| crystal | symmetry | functional | conventional cell volume (12 atoms) [Å³] |
|---|---|---|---|
| NbWSe4 | Cm | PBE+D3(BJ) | 242.8 |